| formula | space group | functional | volume of the conventional unit cell (10 atoms) [Å³] |
|---|---|---|---|
| AlGaO6Si2 | No. 157 | LAK | 115.1 |